Computed values

When the Ba-Rh-Cu compound BaRhCu in P-6m2 is calculated with r2SCAN meta-GGA, the unscreened plasma energy of free electrons is 2.02 eV, the least unscreened plasma energy over polarisations is 1.88 eV, the lowest plasmon is 7.63 eV, the sunlight absorbed by an opaque piece is 51 %, the daylight through a 10 nm film is 30 % and the width of hyperbolic range is 0.00 eV. We ran r2SCAN meta-GGA on the Mg-Au-Al compound Mg2AuAl in P63/mmc and found that its unscreened plasma energy of free electrons is 4.93 eV, its least unscreened plasma energy over polarisations is 3.24 eV, its lowest plasmon is 13.61 eV, its sunlight absorbed by an opaque piece is 43 %, its daylight through a 10 nm film is 13 % and its width of hyperbolic range is 0.24 eV.